Simulation summary

Calculations on Ba2PrSb2Br (P-3m1) (temperature: 300) with Boltzmann equation in PET-OMat, on a structure that the potential relaxed and DFT didn't yield a mean lattice thermal conductivity at 300 K by the Boltzmann equation in a learned potential of 1.14 W/(m K), a lattice thermal conductivity in its best direction at 300 K by the Boltzmann equation in a learned potential of 1.42 W/(m K), a lattice thermal conductivity in its worst direction at 300 K by the Boltzmann equation in a learned potential of 0.60 W/(m K), a ratio of the best direction's lattice thermal conductivity to the worst's at 300 K by the Boltzmann equation in a learned potential of 2.37, a mean lattice thermal conductivity with one isotope of each element at 300 K by the Boltzmann equation in a learned potential of 1.15 W/(m K) and a mean width of the phonons, as a share of their frequency, at 300 K by the Boltzmann equation in a learned potential of 3.20 %.

With r2SCAN+U, we obtain for Li2FeCr(PO4)2 (P21/m) an electrons per atom (filled shells, Fe 3d) of 6.2, a band centre from the valence band top (filled shells, Fe 3d) of -4.49 eV, an electrons per atom (filled shells, Cr 3d) of 4.4, a band centre from the valence band top (filled shells, Cr 3d) of -1.85 eV, an electrons per atom (filled shells, P 3p) of 1.1 and a band centre from the valence band top (filled shells, P 3p) of -8.09 eV.